First-principles data

According to PET-OMat-S (machine-learned potential), Sc6Cr2CN [Fm-3m, #225] has a volume of the unit cell (40 atoms) of 719.0 Å³ and a volume per atom of 17.97 Å³. According to PBEsol, PbTiO3 [Imma, #74] has a volume of the unit cell (20 atoms) of 240.7 Å³ and a volume per atom of 12.03 Å³.